Li3Te2 [P-3m1, #164]; PET-OMAD-S (machine-learned potential); cell volume V 113.4 Å³; number of atoms in the cell 5
MgMn6Se5Te2 [R3m]; PBEsol; cell volume V (hexagonal axes, 42 atoms) 1112 Å³
CH3Cl [P2_1/c, #14]; HSE06+D3(BJ); cell volume V (Z = 4) 258.1 Å³; volume per atom 12.90 Å³
terbium metaborate (TbB3O6) [P1, #1]; r2SCAN; cell volume V (Z = 1) 113.6 Å³
NiZnAl4 [I4/mcm, #140]; r2SCAN; cell volume V 361.0 Å³; number of atoms in the cell 24; volume per atom 15.04 Å³
bismuth antimonide (BiSb) [R3m, #160]; PBEsol; cell volume V (hexagonal axes, Z = 3) 192.3 Å³
CdHgTe2 [R3m, #160]; Stillinger-Weber (force field); cell volume V (hexagonal axes) 406.1 Å³; number of formula units Z 3; volume per atom 33.84 Å³
Ti2InN [R-3m, #166]; r2SCAN; cell volume V (hexagonal axes, 12 atoms) 172.1 Å³
germanium(IV) selenide (GeSe2) [P-3m1, #164]; optB88-vdW; cell volume V (Z = 1) 72.48 Å³
BaO2 [Cmmm]; MACE-MPA-0 (machine-learned potential) (remark: doubtful: it relaxed to a cell whose proportions differ from the given one's by over 8%); cell volume V 115.6 Å³; number of atoms in the cell 6
rhombohedral elemental antimony; PET-MAD-S 1.6 (machine-learned potential); cell volume V (hexagonal axes) 190.1 Å³; number of atoms in the cell 6; volume per atom 31.68 Å³
chalcopyrite ZnGeSb2 [I-42d]; r2SCAN; cell volume V (Z = 4) 455.4 Å³